DFT results

[r2SCAN] CrRhAl5 [No. 123]: Drude plasma frequency = 4.99 eV, √⟨v_F²⟩ = 6.58 ×10⁵ m/s, ρλ = 13.8 ×10⁻¹⁶ Ω m², minimum unscreened plasma frequency = 4.03 eV, largest principal value of ωp = 5.41 eV, product of bulk resistivity and mean free path (ρ0λ) along the optimal axis = 12.1 ×10⁻¹⁶ Ω m²
[HSE06] RbSrVF6 [No. 74]: maximum absolute site-projected moment within V spheres = 1.52 μ_B
[r²SCAN+U] Sr2ZrVO6 [No. 2]: averaged Sr self-IFC = 97 N/m, averaged Zr self-IFC = 373 N/m, averaged V self-IFC = 346 N/m, averaged O self-IFC = 174 N/m
[HSE06] AgF2 [No. 14]: density of states N(E) averaged over approximately EF ± 0.2 eV = 0.395 states/eV per atom
[r²SCAN+rVV10] BiTeI on Cu2WS4: areal binding energy = 10.60 meV Å⁻², interlayer distance = 3.454 Å
[r²SCAN shifted to the HSE06 gap] AcIrH4 [No. 15]: calculated onset energy in excess of the band gap Eg = 0.04 eV, threshold energy for direct absorption of 10 per micrometer = 2.59 eV, direct optical absorption coefficient α at λ = 589 nm = 0.00 per μm, η_max of an ideal 0.5 μm thick solar cell (direct transitions only) = 16.3 %
[r2SCAN] CdGaAsTe [No. 160]: ΔEf = -0.4 eV per atom
[PBEsol] LaSF [No. 187]: total energy with respect to the P4/nmm structure = 68.52 meV atom⁻¹
[r²SCAN+rVV10] RbY2AgTe4 [Cmcm]: Rb 4p electron count per atom (filled states) = 6.0, barycentre of the filled part of the Rb 4p band referenced to the valence band edge Ev = -11.06 eV, Ag 4d electron count per atom (filled states) = 9.9, barycentre of the filled part of the Ag 4d band referenced to the valence band edge Ev = -4.30 eV, Y 4d electron count per atom (filled states) = 1.8, Te 5s electron count per atom (filled states) = 1.7
[r2SCAN] Sr2Ca [Cm]: number of electrons outside the atoms per formula unit = 0.11
[HSE06] Si4ON5H [Cm]: calculated min. direct gap = 6.56 eV
[r²SCAN+rVV10] CsSnCl3 [No. 62]: magnetization M = 0.0 Bohr magnetons per atom
[r2SCAN] ScFe5Ga7 [No. 44]: net magnetization = 0.71 T, spin polarization at the Fermi level = -20 %
[r²SCAN and r²SCAN+rVV10] CaAgSb [No. 186]: maximum polar LO phonon wavenumber = 199 cm^-1
[HSE06] a-Al2O3, point defect V_Al, average over sites (remark: this method missed its lab check; a learned potential made the glass; only 1 of 6 sites gave a value): ε_vert(-2→-1) − E_VBM = 0.79 eV, vertical transition level (-2 → -1), depth below the conduction band minimum = 4.88 eV
[optB86b-vdW] MgZn5S2Se4 [No. 8], -1% [001] uniaxial strain: calculated band gap = 1.6 eV
[r2SCAN] PrRu4Sb12 [No. 204]: Fermi-level DOS projected onto Pr 5d orbitals (per eV per Pr atom) = 0.18, Fermi-level DOS projected onto Ru 4d orbitals (per eV per Ru atom) = 0.53, Fermi-level DOS projected onto Sb 5s orbitals (per eV per Sb atom) = 0.012, Fermi-level DOS projected onto Sb 5p orbitals (per eV per Sb atom) = 0.46
[HSE06] KCoHfS3 [No. 11]: calculated band gap = 1.2 eV
[r2SCAN] V3W13 [Amm2]: average partial charge on vanadium by Bader partitioning = 0.79 e, average partial charge on tungsten by Bader partitioning = -0.18 e
[r2SCAN] RhZn2In [No. 139]: EFG tensor eigenvalue Vzz for Rh = -4.79 ×10²¹ V/m², (Vxx − Vyy)/Vzz at the Rh site = 0.00, EFG tensor eigenvalue Vzz for Zn = -2.29 ×10²¹ V/m², (Vxx − Vyy)/Vzz at the Zn site = 0.00, Zn NQCC (absolute value) = 6.76 MHz, highest Zn NQR frequency = 2.03 MHz
[r²SCAN with spin–orbit coupling] BaGeTeO6 [P-31c], electrons: maximum power factor divided by relaxation time at 300 K = 2.9 ×10¹⁰ W/(m K² s), maximum power factor divided by relaxation time at 600 K = 8.2 ×10¹⁰ W/(m K² s), maximum power factor divided by relaxation time at 900 K = 14 ×10¹⁰ W/(m K² s)
[PBEsol] Ca2Rh3Ni [No. 166], point defect Co_Ni, substitution level 1/4: unit cell dimension a = 5.276 Å, unit-cell parameter c = 12.38 Å, mean distance between the dopant and its 6 nearest neighbours = 2.546 Å, volumetric strain based on volume per atom = 0.040 %
[r²SCAN with HSE06 band edges] CaV2O6 [No. 12], point defect H_i: number of unpaired electrons in the +1 charge state = 0.00, number of unpaired electrons in the 0 charge state = 1
[r²SCAN+rVV10] Ba2Sb [No. 139], (101) face, terminated by half a plane of Ba, with Ba and Sb beneath: vertical relaxation of surface barium (negative towards the centre of the slab) = 1.07 Å
[r2SCAN] Mg2Pd5P2 [No. 123]: stiffness matrix element C11 = 199 GPa, stiffness matrix element C12 = 85.1 GPa, stiffness matrix element C13 = 124 GPa, stiffness matrix element C33 = 205 GPa, stiffness matrix element C44 = 56.6 GPa, stiffness matrix element C66 = 43.7 GPa
[r2SCAN] Ru2CrGa [No. 225]: ΔEf = -0.2 eV per atom
[r2SCAN] Mg6Sn2Ge [No. 71]: single-axis rms displacement u_rms (Mg, 0 K) = 0.062 Å, single-axis rms displacement u_rms (Sn, 0 K) = 0.039 Å, single-axis rms displacement u_rms (Ge, 0 K) = 0.044 Å
[HSE06] Hf5Zr2C3N4 [No. 8], point defect O_N (site 3 of 4), substitution level 1/12: density of states N(E) averaged over approximately EF ± 0.4 eV = 0.202 states/eV per atom
[r2SCAN] U2IrC2 [I4/mmm]: absorptive part ε2 of the interband dielectric function averaged from 800 to 2500 nm = 39
[mBEEF] Cu2ZnSnS4 [P-42m] (remark: doubtful: it includes the strain energy of another functional's geometry): total energy with respect to the I-4 structure = 4.73 meV atom⁻¹
[r²SCAN+rVV10] C7H5N3O2 [No. 2]: stiffness matrix element C11 = 17.7 GPa, stiffness matrix element C12 = 9.5 GPa, stiffness matrix element C13 = 9.8 GPa, stiffness matrix element C22 = 16.2 GPa, stiffness matrix element C23 = 18.4 GPa, stiffness matrix element C33 = 53.5 GPa
[r2SCAN] PbLaS2F [No. 129]: cell volume per atom = 24 Å3/atom